compound & space group & functional & remark & threshold energy for direct absorption of 1 per micrometer [eV] & computed offset of the absorption onset above the band gap [eV] & threshold energy for direct absorption of 10 per micrometer [eV] & α$_{direct}$ at λ = 589 nm [per μm] & ideal solar cell efficiency for a 0.5 μm thick absorber with direct absorption only [%] \\
\hline
FrKSnO$_{3}$ & No. 15 & r2SCAN shifted to the HSE06 gap & - & 3.75 & 0.29 & 4.83 & 0.00 & 0.6 \\
DyErO$_{2}$Te & No. 11 & r2SCAN shifted to the HSE06 gap & 4f levels left out & 3.39 & 0.78 & 4.03 & 0.00 & 1.4 \\
CoCrO$_{3}$ & No. 148 & r2SCAN+U shifted to the HSE06 gap & - & 3.86 & 0.03 & 3.99 & 0.00 & 0.1 \\
SrInIO6 & P-31c & r2SCAN shifted to the HSE06 gap & - & 4.89 & 0.71 & 5.39 & 0.00 & 0.0 \\
AcSiS3 & P21/c & r2SCAN+rVV10 shifted to the HSE06 gap & - & 3.89 & 0.24 & 4.52 & 0.00 & 0.1 \\
CdCrO4 & Cmcm & r2SCAN shifted to the HSE06 gap & - & 3.55 & 0.02 & 4.04 & 0.00 & 1.0 \\
TlBiMnCl$_{6}$ & No. 163 & r2SCAN+U+rVV10 shifted to the HSE06 gap & - & 4.37 & 0.06 & 4.56 & 0.00 & 0.0 \\
YSbF$_{8}$ & No. 11 & r2SCAN shifted to the HSE06 gap & - & 6.60 & 0.43 & 7.42 & 0.00 & 0.0 \\
Cs$_{3}$AuF$_{6}$ & No. 128 & r2SCAN shifted to the HSE06 gap & - & 4.81 & 1.49 & 6.39 & 0.00 & 0.2 \\
C$_{18}$H$_{30}$N$_{4}$O$_{8}$S$_{2}$ & No. 2 & r2SCAN+rVV10 shifted to the HSE06 gap & - & 4.33 & 0.09 & 4.53 & 0.00 & 0.0 \\
K$_{2}$SiH$_{5}$F & No. 107 & r2SCAN shifted to the HSE06 gap & - & 5.07 & 1.14 & 5.66 & 0.00 & 0.0 \\
Rb$_{3}$HClF & No. 11 & r2SCAN+rVV10 shifted to the HSE06 gap & - & 5.06 & 0.53 & 5.21 & 0.00 & 0.0 \\
KCdSbCl6 & P312 & r2SCAN+rVV10 shifted to the HSE06 gap & - & 4.28 & 0.00 & 4.37 & 0.00 & 0.0 \\
Li$_{2}$TcGaH$_{6}$ & No. 8 & r2SCAN shifted to the HSE06 gap & - & 3.80 & 0.73 & 3.88 & 0.00 & 0.3 \\
LiZnBO$_{3}$ & No. 2 & r2SCAN shifted to the HSE06 gap & - & 6.11 & 0.57 & 7.11 & 0.00 & 0.0 \\
Tl$_{2}$HAsO$_{4}$ & No. 1 & r2SCAN shifted to the HSE06 gap & - & 4.26 & 0.73 & 4.47 & 0.00 & 0.0 \\
FeCl2·2H2O & C2/m & r2SCAN+U+rVV10 shifted to the HSE06 gap & - & 4.50 & 0.59 & 5.91 & 0.00 & 0.0 \\
C$_{13}$H$_{10}$Br$_{2}$N$_{2}$ & No. 15 & r2SCAN+rVV10 shifted to the HSE06 gap & - & 4.55 & 0.07 & 4.63 & 0.00 & 0.0 \\
In(NH$_{3}$)F$_{3}$ & No. 39 & r2SCAN+rVV10 shifted to the HSE06 gap & - & 6.81 & 0.51 & 7.49 & 0.00 & 0.0 \\
ordered Cs$_{0.75}$K$_{0.25}$Br & No. 65 & r2SCAN+rVV10 shifted to the HSE06 gap & - & 5.51 & 0.03 & 6.16 & 0.00 & 0.0 \\
Li2RbH3 & I4/mmm & r2SCAN shifted to the HSE06 gap & - & 5.14 & 1.38 & 5.22 & 0.00 & 0.0 \\
Mg$_{2}$Al$_{2}$Te$_{2}$Se$_{3}$ & No. 164 & r2SCAN+rVV10 shifted to the HSE06 gap & - & 3.02 & 0.44 & 3.75 & 0.00 & 3.4 \\
RaCrTeO$_{6}$ & No. 5 & r2SCAN shifted to the HSE06 gap & - & 2.88 & 0.02 & 4.38 & 0.00 & 4.1 \\
LiSrPuCl$_{6}$ & No. 163 & r2SCAN+rVV10 shifted to the HSE06 gap & - & 5.91 & 2.25 & 6.20 & 0.00 & 0.1 \\
C$_{14}$H$_{28}$Co$_{3}$N$_{6}$O$_{20}$P$_{4}$ & No. 2 & r2SCAN+rVV10 shifted to the HSE06 gap & - & 5.29 & 0.88 & 5.33 & 0.00 & 0.0 \\
Mn$_{3}$GeCl$_{8}$ & No. 166 & r2SCAN+U+rVV10 shifted to the HSE06 gap & - & 4.63 & 0.29 & 4.79 & 0.00 & 0.0 \\
β-sodium metagallate & - & r2SCAN shifted to the HSE06 gap & - & 4.69 & 0.03 & 5.16 & 0.00 & 0.0 \\
potassium iron trifluoride & No. 65 & r2SCAN+U shifted to the HSE06 gap & - & 5.95 & 2.11 & 6.02 & 0.00 & 0.0 \\
Rb$_{2}$CeYSe$_{4}$ & No. 10 & r2SCAN+rVV10 shifted to the HSE06 gap & - & 3.01 & 0.15 & 4.89 & 0.00 & 2.8 \\
Sr$_{2}$SeO$_{5}$ & No. 107 & r2SCAN shifted to the HSE06 gap & - & 4.79 & 0.97 & 5.61 & 0.00 & 0.0 \\
BaGe2F6 & C2/c & r2SCAN shifted to the HSE06 gap & - & 5.56 & 0.20 & 5.65 & 0.00 & 0.0 \\
Cs$_{4}$AuIBr$_{2}$ & No. 10 & r2SCAN+rVV10 shifted to the HSE06 gap & - & 4.01 & 0.11 & 4.08 & 0.00 & 0.0 \\